## V12Al3Sn in Pmmm
DFT-r2SCAN results
density of states at the Fermi level with spin-orbit coupling: 1.04 per eV per atom

## Ag2SnAsSe4 in P1, triclinic
DFT-r2SCAN results
density of states at the Fermi level with spin-orbit coupling: 0.46 per eV per atom